Calculated properties

[r2SCAN] RhIrAl₂ [Fm3̄m]: decomposition energy (negative if stable) = -3 meV per atom, electronic density of states at the Fermi level N(EF) = 0.29 per eV per atom